Computed values

| formula | space group | functional | cell volume [Å³] | number of atoms in the cell |
|---|---|---|---|---|
| CSiO4 | Imm2, no. 44 | MACE-MPA-0+D3(BJ) (machine-learned potential) | 303.5 | 24 |